Computed values

PBEsol predicts that trigonal AuAgCuIn(11-20) surface (P3m1) (7.5 Å thick) has a density of electronic states g(E) within roughly 0.2 eV on either side of the Fermi level of 0.378 states/eV per atom.
HSEsol gives hexagonal Nb3Ni2 (P63/mmc) a density of electronic states g(E) within roughly 0.2 eV on either side of the Fermi level of 0.816 states/eV per atom.
MS-B86bl gives monoclinic Y4In3GaSe2 (Pm) a density of electronic states g(E) within roughly 0.2 eV on either side of the Fermi level of 0.230 states/eV per atom.
HSE06 gives tetragonal Mo4VRu (P4/mmm) a density of electronic states g(E) within roughly 0.2 eV on either side of the Fermi level of 0.584 states/eV per atom.
HISS gives orthorhombic SrAgZn2Al (Imm2) a density of electronic states g(E) within roughly 0.2 eV on either side of the Fermi level of 0.416 states/eV per atom.
HSE06 gives Sc3BC3 (P4/mmm) a density of electronic states g(E) within roughly 0.2 eV on either side of the Fermi level of 0.172 states/eV per atom.
TM predicts that WPtAg (P4/nmm) (+1.2% biaxial strain in the (001) plane) has a density of electronic states g(E) within roughly 0.2 eV on either side of the Fermi level of 0.394 states/eV per atom, a strain energy E_s of 5.260 meV atom⁻¹ and an average in-plane stress (tensile positive) of 4.393 GPa.
r2SCAN+rVV10 gives tetragonal MgMnNi4Au2N2 (I4/mmm) ((100)-plane biaxial strain: -3%) (remark: not the ground state) a density of electronic states g(E) within roughly 0.2 eV on either side of the Fermi level of 0.394 states/eV per atom, a spin polarization P close to the Fermi level of 1.28 %, a largest atomic spin magnetic moment of 3.096 μB, a strain energy E_s of 20.48 meV atom⁻¹ and an average in-plane stress (tensile positive) of -10.01 GPa.